Crystal  Space group  Theory  Result
SrTh(PO4)2  C2  DFT (r2SCAN)  m<sub>h</sub>* (∥ b) 2.1 m_0; m<sub>h</sub>* at 2° from [10−1] 2.2 m_0; m<sub>h</sub>* at 6° from [101] 7.4 m_0
CsInBrCl  R3m  r2SCAN+rVV10  hole effective mass in the ab plane 4.8 m_0
CsMn2SnBr8  P-3  r2SCAN+U+rVV10  hole effective mass in the ab plane 9.3 m_0; hole eff. mass (c direction) 3.8 m_0
Cs3PdH5  P4/mbm  DFT (r2SCAN)  hole effective mass in the ab plane 0.79 m_0; hole eff. mass (c direction) 0.86 m_0
C<sub>15</sub>H<sub>23</sub>NO  C2  r2SCAN+rVV10  m<sub>h</sub>* (∥ b) 3.3 m_0; hole eff. mass (2° from a) 38 m_0
K<sub>2</sub>CoNpO<sub>6</sub>  I4/mmm  r2SCAN+U  hole effective mass in the ab plane 1.6 m_0
BaGaPaO<sub>5</sub>  C2/c  DFT (r2SCAN)  m<sub>h</sub>* at 6° from [10−1] 1.4 m_0; effective mass of holes in the [101] direction 2.2 m_0; m<sub>h</sub>* (∥ b) 11 m_0
K<sub>3</sub>MgCd<sub>2</sub>Cl<sub>9</sub>  P-3m1  r2SCAN+rVV10  hole effective mass in the ab plane 2.5 m_0; hole eff. mass (c direction) 3.6 m_0
PrYCu2O2S2  P4mm  DFT (r2SCAN)  hole effective mass in the ab plane 0.97 m_0; hole eff. mass (c direction) 4.6 m_0
KDyMo<sub>2</sub>O<sub>8</sub>  Pbcn  DFT (r2SCAN)  hole eff. mass (c direction) 2.1 m_0; hole mass along the a-axis 3.0 m_0
GaIBr  P1  r2SCAN+rVV10  hole eff. mass (25° from a) 0.61 m_0; m<sub>h</sub>* at 18° from [10−1] 2.1 m_0; hole mass 24° off the (010) normal 3.0 m_0
NpZnKO5  C2/c, No. 15  DFT (r2SCAN)  hole eff. mass (8° from bc-plane normal) 1.2 m_0; m<sub>h</sub>* (∥ b) 2.6 m_0; effective hole mass along a direction tilted 8° from the c axis 4.4 m_0
Ac<sub>3</sub>CuGa<sub>2</sub>O<sub>9</sub>  P-3m1  DFT (r2SCAN)  hole effective mass in the ab plane 1.1 m_0; hole eff. mass (c direction) 11 m_0
CaTi<sub>2</sub>O<sub>4</sub>  Pmmn  r2SCAN+U  hole mass along the a-axis 2.4 m_0; m<sub>h</sub>* (∥ b) 23 m_0
C<sub>10</sub>H<sub>14</sub>N<sub>2</sub>O<sub>6</sub>  C2  r2SCAN+rVV10  m<sub>h</sub>* (∥ b) 5.4 m_0
Ba4ZnTiTa2O12  P4/mmm  DFT (r2SCAN)  hole effective mass in the ab plane 0.57 m_0; hole eff. mass (c direction) 16 m_0